{"compound": "SbPS4", "space_group": "C2221", "method": "HSE06", "volume of the conventional unit cell (24 atoms) [Å³]": 642.3}
{"compound": "Mn5Ir4", "space_group": "I4/mmm", "method": "MACE-MPA-0 (machine-learned potential)", "remark": "not the ground state", "volume of the conventional unit cell (18 atoms) [Å³]": 230.2, "volume per atom [Å³]": 12.79}
{"compound": "GdIn12Al3F24", "space_group": "Fmmm", "method": "HSEsol", "volume of the conventional unit cell [Å³]": 3032, "number of formula units Z": 4}
{"compound": "BaTaN2", "space_group": "P4/nmm", "method": "r2SCAN", "volume of the conventional unit cell [Å³]": 137.0, "number of atoms in the cell": 8}
{"compound": "siderite (FeCO3)", "space_group": "R-3c", "method": "rVV10", "volume of the conventional unit cell (hexagonal axes, 30 atoms) [Å³]": 295.8}
{"compound": "Rb2AgFeCl6", "space_group": "Fm-3m", "method": "HSE06", "volume of the conventional unit cell (Z = 4) [Å³]": 1073, "volume per atom [Å³]": 26.83}
{"compound": "RuCu5", "space_group": "Cmmm", "method": "PBEsol", "volume of the conventional unit cell (Z = 2) [Å³]": 141.3}
{"compound": "SnZrCl6", "space_group": "R-3", "method": "PET-MAD-S 1.6 (machine-learned potential)", "volume of the conventional unit cell (hexagonal axes) [Å³]": 672.4, "number of formula units Z": 3}